DFT results

At the DFT (PBEsol) level, monoclinic Co2 Mn13 (space group C2/m) (remark: doubtful) shows a shortest distance from Co to its first shell of neighbours of 2.419 Å and a longest distance from Co to its first shell of neighbours of 2.457 Å.